Calculated properties

According to PET-OMAD-S (machine-learned potential), CdHgZn2S4 [P3m1] has a unit cell volume of 176.1 Å³ and a number of formula units Z of 1.

According to HSE06+D3, GaAlSe2 [P-6m2] has a cell volume of 201.5 Å³ and a number of atoms in the cell of 8.